Calculated properties

formula; space group; functional; result
tetragonal Sr2CuGe2O7; P-42_1m; r²SCAN; unit cell volume (24 atoms) 358.3 Å³
CaO2; Immm; optB88-vdW; unit cell volume (Z = 2) 77.88 Å³
tetragonal PbCd2F6; I4/mmm; PBEsol; "unit cell volume 262.3 Å³; number of formula units Z 2"
GaAl3N2P2; P3m1; PET-OMAD-S (machine-learned potential); "unit cell volume 121.8 Å³; number of formula units Z 1; volume per atom 15.23 Å³"
rhombohedral Ga7P4As3; R3m; r²SCAN; "unit cell volume (hexagonal axes) 894.1 Å³; number of atoms in the cell 42"
trigonal LiYbAg2Sb2; P-3m1; r²SCAN; "unit cell volume 133.2 Å³; number of atoms in the cell 6; volume per atom 22.20 Å³"
tetragonal WInO4; I4_1/a; r²SCAN; unit cell volume (Z = 8) 583.5 Å³
TiPtSi; P-62m; LAK; "unit cell volume 135.5 Å³; number of atoms in the cell 9; volume per atom 15.05 Å³"
NbBeSi; Pnma; r²SCAN; "unit cell volume 151.2 Å³; number of formula units Z 4"
rhombohedral ordered Ba0.25Ca0.75Si2; R32; PBEsol; "unit cell volume (hexagonal axes, 36 atoms) 790.1 Å³; volume per atom 21.95 Å³"
rhombohedral WRu3Si4; R3; PET-MAD-S 1.6 (machine-learned potential); "unit cell volume (hexagonal axes) 321.3 Å³; number of formula units Z 3"
Li; Im-3m; HSE06; "unit cell volume 41.36 Å³; number of atoms in the cell 2"
orthorhombic Sr8V6O19; Pmmm; r²SCAN; unit cell volume (Z = 1) 411.5 Å³
monoclinic ordered Na0.75Li0.25O; Cm; PBEsol+D3; "unit cell volume 200.6 Å³; number of atoms in the cell 16; volume per atom 12.54 Å³"
monoclinic Y5GeS5; C2/m; r²SCAN; "unit cell volume (Z = 2) 528.2 Å³; volume per atom 24.01 Å³"
monoclinic AgZnInSe3; Cm; PBEsol; "unit cell volume 306.6 Å³; number of formula units Z 2"
rhombohedral AuCu6; R-3m; GFN1-xTB (tight binding); "unit cell volume (hexagonal axes) 313.0 Å³; number of atoms in the cell 21; volume per atom 14.90 Å³"
monoclinic MgSiPAs; Cc; PBEsol; "unit cell volume 351.2 Å³; number of atoms in the cell 16; volume per atom 21.95 Å³"
monoclinic Nb4Ru5Co; C2/m; r²SCAN; "unit cell volume 300.8 Å³; number of formula units Z 2"
hexagonal Ta2NbP3; P-62m; PET-OMat-S (machine-learned potential); unit cell volume (Z = 1) 108.0 Å³
tetragonal YSb2; P4/nmm; r²SCAN; "unit cell volume 166.7 Å³; number of atoms in the cell 6"
Cd3ZnTe3S; Pmm2; PBEsol+D3; "unit cell volume (8 atoms) 227.7 Å³; volume per atom 28.46 Å³"
orthorhombic titanium(IV) telluride; Cmce; r2SCAN+rVV10; "unit cell volume 340.5 Å³; number of atoms in the cell 12"
rock-salt stannous selenide; -; LDA; "unit cell volume 204.0 Å³; number of atoms in the cell 8; volume per atom 25.50 Å³"